Calculations on Ca3PI3 [Pmm2, no. 25] with hybrid DFT (HSE06) yield a computed direct gap Eg,dir of 3.031 eV. Calculations on Bi2ZrO5 [Cmc21, no. 36] with DFT (PBEsol) yield a computed direct gap Eg,dir of 2.638 eV. With hybrid DFT (HSE06), we obtain for Cd4HgS3Te2 [Cm] a computed direct gap Eg,dir of 0.965 eV. Calculations on ordered HfS1.5Se0.5 [Pm, no. 6] with HSE06+D3(BJ) yield a computed direct gap Eg,dir of 1.773 eV. Calculations on Rb2InBiBr6 [Fm-3m, no. 225] with hybrid DFT (HSE06) yield a computed direct gap Eg,dir of 1.255 eV and a median photon energy hν for optical transitions of 4.280 eV. With DFT (PBEsol), we obtain for CsLiPtF6 [P312, no. 149] a computed direct gap Eg,dir of 2.792 eV. With HSE06+D3, we obtain for C6I6 [P21/c, no. 14] ((001)-plane biaxial strain: -0.75%) a computed direct gap Eg,dir of 2.161 eV. Calculations on Rb2KAs [P63/mmc, no. 194] with LAK yield a computed direct gap Eg,dir of 0.491 eV. Calculations on ordered PbHf0.5Zr0.5O3 [P4/mmm, no. 123] (using the Pb2HfTiO6 cell parameters) with DD-r²SCANH yield a computed direct gap Eg,dir of 3.770 eV. With HISS, we obtain for AgCd2AlSe4 [I-42m] a computed direct gap Eg,dir of 2.231 eV. Calculations on BaO [P63/mmc, no. 194] (P = 6 GPa) with DFT (r2SCAN) yield a computed direct gap Eg,dir of 2.499 eV. When BaO (NaCl type, Fm-3m) at ambient pressure is measured, the smallest direct gap is 3.98 eV (single crystal, 2 K, direct gap at X point). Calculations on La4PdO7 [C2/m, no. 12] (uniaxially strained by -4.5% along [100], zero transverse strain) with hybrid DFT (HSE06) yield a computed direct gap Eg,dir of 2.474 eV. Calculations on FrKAlAgCl6 [F-43m] with TM yield a computed direct gap Eg,dir of 2.477 eV. Calculations on Al2S3 [R-3, no. 148] with PBEsol0 yield a computed direct gap Eg,dir of 4.043 eV. As measured, Al2S3 (α, P61) has a band gap of 4.1 eV (300 K). Calculations on CdZn2S2Se [R3m, no. 160] with DFT (PBEsol) yield a computed direct gap Eg,dir of 0.653 eV. Calculations on PbCd2SeTe2 [Cm, no. 8] (under uniaxial strain of -1.5% in the [010] direction) with DFT (PBEsol) yield a computed direct gap Eg,dir of 1.488 eV.